First-principles data

At the MACE-MPA-0 (machine-learned potential) level, InAl2P2As [I-4m2, #119] (remark: without LO-TO splitting) shows a highest-frequency Γ mode without LO–TO splitting of 407 1/cm.
At the r2SCAN level, Ni2RhCu6 [P-6m2] shows a volume of 11.7 Å³/atom.
According to rev-vdW-DF2, Ni2CuAl4 [C2/m, #12] has a calculated band-gap energy of 0.00 eV.
According to r2SCAN with the coupling to phonons, Sc3AsSe2 [P-3m1, #164] has an electronic specific heat coefficient γ calculated with r2SCAN of 10.84 mJ/(mol K²).
At the r2SCAN level, Pt5TlSi [P4/mmm, #123] shows an unscreened intraband plasma energy of 4.61 eV, a minimum unscreened plasma energy over polarizations of 4.00 eV, a plasmonic figure of merit −ε′/ε″ at 633 nm of 0.01, a solar-weighted absorptance of an optically thick sample of 38 %, a visible light transmittance of a 10 nm film of 17 % and a mean imaginary part of the interband dielectric function from 800 to 2500 nm of 37.
At the r2SCAN level, SrSeF [Immm, #71] shows an interband transition threshold of 1.98 eV, a solar-weighted absorptance of an optically thick sample of 78 %, a hyperbolic spectral bandwidth Δ(ħω) of 0.00 eV and a mean imaginary part of the interband dielectric function from 800 to 2500 nm of 0.00.
According to r2SCAN+rVV10 and r2SCAN, Bi2GeTe4 [R-3m, #166] has an electron Fröhlich coupling constant of 0.353, a polaron binding energy for electrons of 4.9 meV, an e⁻ polaron eff. mass of 0.13 m0, a dimensionless Fröhlich hole–phonon coupling constant of 0.421, a hole-polaron binding energy Eb of 5.8 meV and an effective mass of the hole polaron of 0.17 m0.
According to WC, CoInGe [P4/nmm, #129] (remark: doubtful: it includes the strain energy of another functional's geometry) has a formation energy from the elements of -0.11 eV atom⁻¹.
At the r2SCAN level, MgRh2Zn2 [C2/m] shows a R(450 nm) of 54 %, a R(550 nm) of 56 %, a R(633 nm) of 58 % and a R(650 nm) of 59 %.
According to r2SCAN+rVV10, the (0001) surface of B3Se [P-3m1] has an E_surf of 0.17 J m-2.
According to r2SCAN, Rb2KMg2H7 [I4/mmm, #139] has a formation energy from the elements of -0.34 eV atom⁻¹.
According to r2SCAN, KGaO2 [Pbca, #61] has a number of electrons in occupied 3p states per K atom of 5.9, an occupied K 3p band centre relative to the VBM of -11.61 eV, a number of electrons in occupied 4s states per Ga atom of 0.5, an occupied Ga 4s band centre relative to the VBM of -4.91 eV, a number of electrons in occupied 4p states per Ga atom of 0.9 and an occupied Ga 4p band centre relative to the VBM of -2.58 eV.
According to r2SCAN, zinc-blende MnSe [F-43m] has an energy above the ground-state hull of 0.0 meV atom⁻¹, an atomisation energy per atom of 3.82 eV atom⁻¹ and a calculated density of 4.46 g cm⁻³. Measurements on MnSe (Fm-3m) find a cohesive energy of 680 kJ/mol, or 3.52 eV per atom (heats of formation). Measurements on MnSe (cubic, Fm-3m) find a density of 5.45 g/cm³ (298 K).
At the r2SCAN level, HfTiMoAl [P4mm] shows a main component Vzz of the EFG tensor at Al of -1.27 ×10²¹ V/m², an electric field gradient asymmetry η at the aluminum nucleus of 0.00, a magnitude of the Al quadrupole coupling constant of 4.51 MHz and a highest ν_NQR(Al) of 1.35 MHz.
At the HSE06 level, SmMn2InSi2O10 [C2] (remark: 4f moments left out) shows a magnetic moment of 0.00 μB per atom.
At the r2SCAN level, CuNiF8 [C2/m] (remark: the magnetic order is undecided) shows a magnetic moment of 0.10 μB per atom.
At the r2SCAN+U level, YWO4 [Cmmm, #65] shows a calculated density of 7.13 g cm⁻³.
According to r2SCAN, La3DyO6 [R-3] has a volume of 17.5 Å³/atom.
At the r2SCAN + SOC level, MgV(CO3)2 [R-3, #148] shows a V orbital magnetic moment (spin quantization axis along [−0.02 1 0]) of -0.027 μB.
According to r2SCAN, YPTe [Pnma, #62] has a Re εr at 633 nm wavelength of 17 and an imaginary permittivity ε″ at 633 nm of 9.7.
According to PBEsol, the (211) surface plane of TiTaRu2 [Fm-3m, #225] has an E_surf of 2.69 J m-2.
At the PBEsol level, ZrZnGa2 [P4/mmm, #123] shows a bulk modulus B of 116 GPa.
According to r2SCAN+rVV10, the (110) surface of SeO2 [P42/mbc] (ending in half a plane of O over Se) has an E_surf of 0.50 J m-2.
At the HSE06 level, an interstitial lithium atom adjacent to the hafnium vacancy in monoclinic HfO2 [P2_1/c, #14] (remark: the host may rearrange around v_Hf–Li_i(+2); a lower state of v_Hf–Li_i(+2) may be missing) shows a spin magnetic moment in the +2 charge state of 1 μB.
According to vdW-DF2, lonsdaleite-type Sn has a frequency of the lowest Γ-point optical mode (negative values denote imaginary frequencies) of 26.49 1/cm.
At the HSE06 level, Ag2CuP4O12 [C2/c, #15] shows an ion-clamped dielectric constant of 2.79, a refractive index of 1.67, a birefringence Δn of 0.021, a R (below Eg) of 0.063 and an electronic polarisability of 21.7 Å³ per formula unit.
At the r2SCAN+U level, Li5VO4F [Cc] shows a calculated band-gap energy of 1.34 eV.
According to r2SCAN with HSE06 band edges, N on Ga's site in Mg2GaPN4 [Pmn21] has a ZPL position for hole capture by a center of charge -1 of 2.13 eV, an E_rel (h⁺ capture at q = -1) of 1.03 eV, an average phonon energy ⟨ħω⟩ for hole trapping at a defect of charge -1 of 59 meV, a classical barrier height Eb for nonradiative h⁺ capture at q = -1 of 0.30 eV, a vertical emission energy for radiative hole capture by the -1 state of 1.11 eV and a full width at half maximum of the emission band at 300 K for hole capture at charge -1 of 0.64 eV.
According to r2SCAN, KCdPdF6 [Imma] has a formation energy from the elements of -2.18 eV atom⁻¹.
According to r2SCAN, UNpFeIr [F-43m, #216] has a number of electrons in occupied 5f states per Np atom of 4.2, an occupied Np 5f band center relative to the Fermi level of -1.17 eV, a number of electrons in occupied 3d states per Fe atom of 6.5, an occupied Fe 3d band center relative to the Fermi level of -2.73 eV, a number of electrons in occupied 5d states per Ir atom of 7.6 and an occupied Ir 5d band center relative to the Fermi level of -3.48 eV.
At the r2SCAN+rVV10 level, Sr8CaP6 [R-3, #148] shows a bulk modulus B of 41 GPa.
At the r2SCAN level, PdHfO4 [Cmmm, #65] shows a volume of 11.6 Å³/atom.